| Formula | Symmetry | Case | Method | Result |
|---|---|---|---|---|
| Rh (111) coating on baddeleyite-structured HfO2 (001) | - | - | r2SCAN+rVV10 | equilibrium interfacial distance d_0 1.84 Å |
| Hf4Fe3Rh | P4/mmm | - | PBEsol+DMFT | maximum PM-phase persistent d-shell moment 0.382 μ_B; largest equal-time local magnetic moment of any d shell 1.681 μ_B; QP mass enhancement 1.457 |
| Rb2Mo3As3 | P-6m2, no. 187 | - | r2SCAN+rVV10 | elastic stiffness C11 56.3 GPa; elastic stiffness C12 20.3 GPa; elastic stiffness C13 15.8 GPa; elastic stiffness C33 215 GPa; elastic stiffness C44 18.4 GPa |
| PdAs2O6 | Pmna, no. 53 | - | r2SCAN meta-GGA | E_hull 62 meV/atom; crystal binding energy relative to isolated atoms 4.02 eV atom⁻¹; density ρ 4.35 g/cc |
| Sr3PbNiO6 | R-3c, no. 167 | - | r2SCAN+U | compression modulus 110 GPa |
| Ba2CeThP4 | P2/m, no. 10 | - | HSE06 hybrid DFT | calculated direct band gap 0.89 eV; calculated E_g^SOC 0.81 eV; calculated E_g^dir (with SOC) 0.83 eV |
| Ba2Pd5Ge4 | Cmce | - | r2SCAN meta-GGA | elastic stiffness C11 110 GPa; elastic stiffness C12 53.0 GPa; elastic stiffness C13 60.7 GPa; elastic stiffness C22 162 GPa; elastic stiffness C23 73.8 GPa; elastic stiffness C33 121 GPa |
| ordered RbMg0.25Cd0.75Cl3 | Im-3m, no. 229 | - | r2SCAN+rVV10 | E_hull 21 meV/atom; crystal binding energy relative to isolated atoms 3.17 eV atom⁻¹; density ρ 3.48 g/cc |
| Mg3AsBr3 | Pm, no. 6 | - | DFT (PBEsol) | mean atomic volume 30.8 Å3/atom |
| TbPdGa | Pnma, no. 62 | - | r2SCAN meta-GGA | 4p orbital population per Ga atom (occupied states) 2.3; band center ε_4p − E_F of occupied Ga states -2.46 eV |
| Ru5Si3 | P63/mcm, no. 193 | - | r2SCAN meta-GGA | calculated E_gap 0.00 eV |
| Ba2La2CoTe2O12 | R-3 | (01-12) surface, ending in LaO over O, from the bulk band edges | r2SCAN+U | surface EA 1.84 eV |